DFT results

r²SCAN+rVV10 and r²SCAN predicts that Na3Sr3GaP4 in P63mc, No. 186 (remark: signs depend on the cell's orientation) has a piezoelectric modulus d15 of -0.6 pC/N, a piezoelectric modulus d31 of 3.2 pC/N and a piezoelectric modulus d33 of -6.3 pC/N. r²SCAN gives Sc4Ti3O12 in P1 (remark: signs depend on the cell's orientation) a piezoelectric modulus d31 of 0.9 pC/N, a piezoelectric modulus d32 of -1.1 pC/N, a piezoelectric modulus d33 of 2.5 pC/N, a piezoelectric modulus d34 of -1.8 pC/N, a piezoelectric modulus d35 of -1.6 pC/N and a piezoelectric modulus d36 of 1.9 pC/N. r²SCAN gives AlPO4 in I-4 (remark: signs depend on the cell's orientation) a piezoelectric modulus d14 of 3.5 pC/N, a piezoelectric modulus d15 of -5.5 pC/N, a piezoelectric modulus d31 of -2.4 pC/N and a piezoelectric modulus d36 of 8.1 pC/N. r²SCAN+rVV10 and r²SCAN gives alpha-zinc dichloride (remark: signs depend on the cell's orientation) a piezoelectric modulus d14 of 8.1 pC/N and a piezoelectric modulus d36 of 21.1 pC/N.